We ran r2SCAN+rVV10 on CuMo6Se6 in C2/m, no. 12 and found that its unscreened plasma energy of free electrons is 1.41 eV, its least unscreened plasma energy over polarisations is 0.68 eV, its lowest plasmon is 21.22 eV, its sunlight absorbed by an opaque piece is 59 %, its daylight through a 10 nm film is 27 % and its width of hyperbolic range is 0.00 eV.